With r2SCAN+U, we obtain for CeNiNpO6 (space group P-31c) a calculated energy band gap of 1.46 eV. With HSE06, we obtain for GdPtPO (space group P4/nmm) a calculated energy band gap of 0.00 eV. With HSE06, we obtain for SrAc2H8 (space group Immm) a calculated energy band gap of 2.42 eV. With HSE06, we obtain for C8H14N2O9Sr (space group C2/c) a calculated energy band gap of 6.04 eV. Calculations on SnHPO3 (space group C2/m) with HSE06 yield a calculated energy band gap of 4.31 eV. Calculations on Na2PmYTe4 (space group P2/m) with HSE06 (remark: 4f levels left out) yield a calculated energy band gap of 1.75 eV. Calculations on Fe5CoNi4 (space group P4/m) with r2SCAN+rVV10 yield a calculated energy band gap of 0.00 eV. With HSE06, we obtain for LaInO3 (space group Imma) a calculated energy band gap of 4.23 eV. With r²SCAN, we obtain for CaSc4Pt5 (space group P4/mmm) a calculated energy band gap of 0.00 eV. Calculations on InBiS2 (space group R-3m) with r2SCAN+rVV10 yield a calculated energy band gap of 0.00 eV. With r²SCAN, we obtain for UAu4Ge2 (space group Cmmm) a calculated energy band gap of 0.00 eV. With r²SCAN, we obtain for TiNb(PO4)3 (space group R3c) a calculated energy band gap of 3.35 eV. With HSE06, we obtain for NaPu2Cl6 (space group P42/mnm) a calculated energy band gap of 0.36 eV. With r2SCAN+D3(BJ), we obtain for LaFCl2 (space group P63/mmc) a calculated energy band gap of 4.75 eV. Calculations on Zr2Co3Al (space group P63/mmc) with PBEsol+SOC yield a calculated energy band gap of 0.00 eV. With PBEsol, we obtain for Li4AgBr5 (space group R3m) a calculated energy band gap of 2.37 eV. Calculations on Cu2HgAl2S5 (space group Cc) with vdW-DF3-opt2 yield a calculated energy band gap of 0.23 eV. With r2SCAN+rVV10, we obtain for ThBi (space group Pm-3m) a calculated energy band gap of 0.00 eV. Calculations on C12H13CdCl2N5 (space group P-1) with r2SCAN+rVV10 yield a calculated energy band gap of 3.19 eV. Calculations on RbAg2NbBr8 (space group P-1) with HSE06 yield a calculated energy band gap of 0.75 eV. With r2SCAN+rVV10, we obtain for Mg3MnTe4 (space group Pmn21) a calculated energy band gap of 2.62 eV. Calculations on CuZn2AlTe4 (space group I-4) with r²SCAN yield a calculated energy band gap of 1.52 eV. Calculations on Cu2Mn3Te4 (space group I-42m) with HSE06 yield a calculated energy band gap of 1.92 eV. Calculations on Ca2CmSbO6 (space group Pc) with HSE06 yield a calculated energy band gap of 5.13 eV. Calculations on K2CrH5 (space group P4/mmm) with HSE06 yield a calculated energy band gap of 4.15 eV. Calculations on ZnSiN2 (space group I-42d) with DD-r2SCANH with spin-orbit coupling yield a calculated energy band gap of 5.33 eV. With HSE06, we obtain for PmTb3N4 (space group P2/c) (remark: 4f levels left out) a calculated energy band gap of 0.74 eV. Calculations on a random mixed crystal of Si0.075Zr0.925O2 (space group P21/c) with HSE06 yield a calculated energy band gap of 5.37 eV. With HSE06, we obtain for Sr3Nb4O12 (space group Im-3) a calculated energy band gap of 0.00 eV. Calculations on GeSi4C2 (space group R3m) ((0001) in-plane biaxial strain of +1.5%) with vdW-DF3-opt2 yield a calculated energy band gap of 0.00 eV. Calculations on the (110) surface of Nb2MoNi (space group P4/mmm) (4.5 Å thin film) with HISS yield a calculated energy band gap of 0.00 eV. Calculations on UAg2Si2 (space group P4/nmm) with HSE06 yield a calculated energy band gap of 0.00 eV.